Simulation summary

Task: estimate the MS2 result for La2PtRhP2 [P-6m2].
Answer: volume of the conventional unit cell (Z = 1) 123.1 Å³ and volume per atom 20.51 Å³

Q: What does DFT (r2SCAN) give for NaY2S3 [P63/mmc]?
A: The conventional cell volume (12 atoms) is 267.6 Å³.

Task: estimate the DFT (r2SCAN) result for NbW7 [P4/mmm].
Answer: unit cell volume 128.9 Å³, number of atoms in the cell 8 and volume per atom 16.11 Å³

Task: estimate the rev-vdW-DF2 result for NaAuNb4Br4F24 [P-1].
Answer: volume of the conventional unit cell 605.2 Å³ and number of atoms in the cell 34

Q: What does DFT-PBEsol give for La3Ni [Pnma]?
A: The cell volume is 452.5 Å³ and the number of formula units Z is 4.

Q: What does DFT (r2SCAN) give for La2ScZrNi4 [Pmm2]?
A: The volume of the conventional unit cell (Z = 1) is 157.6 Å³ and the volume per atom is 19.70 Å³.

Q: What does SOGGA give for TiV [Imma]?
A: The unit cell volume is 117.5 Å³ and the number of atoms in the cell is 8.

Q: What does r²SCAN+rVV10 give for cadmium telluride (CdTe) [Pbca]?
A: The cell volume is 561.4 Å³, the number of atoms in the cell is 16 and the volume per atom is 35.09 Å³.

Q: What does DFT (r2SCAN) give for Zr2CoNiBi2 [P-4m2]?
A: The unit-cell volume (6 atoms) is 119.8 Å³.

Task: estimate the r²SCAN+rVV10 result for La2SbI2 [R-3m].
Answer: unit cell volume (hexagonal axes) 587.0 Å³ and number of formula units Z 3

Q: What does DFT (r2SCAN) give for β-Sr2SiO4 [P21/c]?
A: The cell volume (28 atoms) is 391.4 Å³.

Q: What does DFT-PBE give for Cd6S3Se2Te [P3m1]?
A: The unit-cell volume is 344.0 Å³, the number of atoms in the cell is 12 and the volume per atom is 28.66 Å³.

Q: What does DFT (r2SCAN) give for BeHg2ZnSeTe3 [Pm]?
A: The cell volume V (Z = 1) is 228.2 Å³.

Task: estimate the hybrid DFT (HSE06) result for CsNaHgSe2 [I-4m2].
Answer: unit cell volume 313.2 Å³ and number of formula units Z 2

Task: estimate the r²SCAN+rVV10 result for Ga2GeTe4 [I-4].
Answer: unit cell volume (Z = 2) 461.4 Å³

Q: What does SevenNet-0 (machine-learned potential) give for AuAlTe2 [R3m]?
A: The unit cell volume (hexagonal axes, Z = 3) is 375.3 Å³ and the volume per atom is 31.28 Å³.

Q: What does CHGNet 0.3.0 (machine-learned potential) give for Mg2EuAs2 [P-3m1]?
A: The cell volume V is 123.4 Å³ and the number of formula units Z is 1.

Q: What does DFT (LDA) give for Cs2MnS2 [Ibam]?
A: The cell volume is 600.8 Å³, the number of atoms in the cell is 20 and the volume per atom is 30.04 Å³.

Q: What does MACE-MPA-0 (machine-learned potential) give for LiMg6GaO8 [P4/mmm]?
A: The conventional cell volume (16 atoms) is 152.9 Å³.

Q: What does hybrid DFT (HSE06) give for IrPSe [P213]?
A: The cell volume V is 194.9 Å³, the number of formula units Z is 4 and the volume per atom is 16.24 Å³.

Task: estimate the DFT-PBEsol result for Ca2LaAg2Al7 [R-3m].
Answer: unit cell volume (hexagonal axes, Z = 3) 725.5 Å³

Task: estimate the PET-OMAD-S (machine-learned potential) result for Sr2IrPt3Al4 [P-4m2].
Answer: unit cell volume (10 atoms) 190.2 Å³

Task: estimate the r²SCAN+rVV10 result for K5Li2Sr2Te3 [P-3m1].
Answer: unit cell volume 577.9 Å³ and number of atoms in the cell 12

Q: What does DFT (r2SCAN) give for YAuGe [Imm2]?
A: The unit cell volume (Z = 4) is 249.4 Å³.